Calculated properties

formula, symmetry, theory, result
Cr2Se3, P-31c, r2SCAN, ρλ along the worst axis 787 ×10⁻¹⁶ Ω m²; transport spin polarization 100 %
cubic CaScRh4 intermetallic, "F-43m, cubic", r2SCAN, imaginary part of the interband dielectric function at 0.5 eV 50; imaginary part of the interband dielectric function at 0.75 eV 59; imaginary part of the interband dielectric function at 1 eV 60; imaginary part of the interband dielectric function at 1.25 eV 52; imaginary part of the interband dielectric function at 1.5 eV 56; imaginary part of the interband dielectric function at 2 eV 24
Sr4In2N, I41/amd, r2SCAN, average atomic basin volume of strontium from Bader analysis 21.9 Å3; average atomic basin volume of indium from Bader analysis 50.8 Å3; average atomic basin volume of nitrogen from Bader analysis 21.2 Å3
monoclinic Cr1 N1 O1, "C2/m, monoclinic", r2SCAN, fractional change in magnetic moment per fractional change in volume 1.02; modulus of hydrostatic compression 246 GPa